First-principles data

Q: What does r2SCAN give for BaLaAgCuO4 (No. 99)?
A: The conventional cell volume (Z = 1) is 131.4 Å³.